Simulation summary

We ran hybrid DFT (HSE06) on HfTiZn2 (No. 225) and found that its unit cell volume is 267.5 Å³ and its number of formula units Z is 4.

When Be2B2O5 (No. 121) is calculated with DFT (r2SCAN), the unit cell volume (Z = 2) is 175.1 Å³.

We ran DFT (r2SCAN) on Zr6MnAu (I4/mmm) and found that its unit cell volume (16 atoms) is 339.8 Å³.

We ran r2SCAN+D3(BJ)-ATM on La2Rh3Cd (No. 166) and found that its unit cell volume (hexagonal axes, 18 atoms) is 359.2 Å³.

When alpha-CuInSe2 is calculated with revPBE+D3, the unit cell volume is 385.3 Å³ and the number of atoms in the cell is 16.

When In5AlN6 (No. 157) is calculated with DFT (r2SCAN), the unit cell volume is 175.3 Å³ and the number of atoms in the cell is 12.

When BaCdH2O2F2 (No. 6) is calculated with DFT-PBEsol, the unit cell volume (8 atoms) is 111.7 Å³ and the volume per atom is 13.97 Å³.

When SrGaAlTe4 (No. 125) is calculated with WC, the unit cell volume is 442.8 Å³ and the number of atoms in the cell is 14.

We ran DFT-PBEsol on BaCu2S3 (No. 63) and found that its unit cell volume (Z = 4) is 477.7 Å³.

When VMo2O8 (C2/m) is calculated with r2SCAN+rVV10, the unit cell volume (22 atoms) is 283.4 Å³ and the volume per atom is 12.88 Å³.

We ran RPBE on α-Sn (Fd-3m) and found that its unit cell volume is 302.5 Å³ and its number of atoms in the cell is 8.

When WS4 (Ibam) is calculated with r2SCAN+rVV10, the unit cell volume is 412.4 Å³ and the number of atoms in the cell is 20.

When Ti5Si (Cmmm) is calculated with DFT-PBEsol (remark: doubtful: it relaxed to a cell whose proportions differ from the given one's by over 8%), the unit cell volume is 187.0 Å³, the number of atoms in the cell is 12 and the volume per atom is 15.59 Å³.

When baddeleyite-type NbNO (No. 14) is calculated with PET-MAD-S 1.6 (machine-learned potential), the unit cell volume is 129.1 Å³ and the number of formula units Z is 4.

When CaLaAl3O7 (No. 4) is calculated with DFT (r2SCAN), the unit cell volume (24 atoms) is 313.7 Å³.

We ran DFT (r2SCAN) on La4Cu4O4SSe3 (No. 99) and found that its unit cell volume (16 atoms) is 285.1 Å³ and its volume per atom is 17.82 Å³.

When WO2 (No. 194) is calculated with DFT (LDA), the unit cell volume is 66.67 Å³ and the number of formula units Z is 2.

We ran SevenNet-l3i5 (machine-learned potential) on L12 PtFe3 (Pm-3m) and found that its unit cell volume is 52.29 Å³, its number of formula units Z is 1 and its volume per atom is 13.07 Å³.

We ran PET-OMat-S (machine-learned potential) on MgBe3Te4 (No. 215) and found that its unit cell volume (Z = 1) is 204.7 Å³.

When Ti3GeC2 (P63/mmc) is calculated with OFR2, the unit cell volume (12 atoms) is 145.7 Å³ and the volume per atom is 12.14 Å³.

We ran r2SCAN+rVV10 on CuNiIn3 (No. 156) and found that its unit cell volume is 89.94 Å³ and its number of formula units Z is 1.

We ran DFT-PBE on BaSrIn4Sb4 (No. 164) and found that its unit cell volume (10 atoms) is 360.3 Å³.

We ran PET-OMAD-S (machine-learned potential) on In6GaN2As5 (No. 160) and found that its unit cell volume (hexagonal axes) is 999.2 Å³ and its number of formula units Z is 3.

When C14H20CaO2 (No. 43) is calculated with r2SCAN+rVV10, the unit cell volume (Z = 8) is 2614 Å³.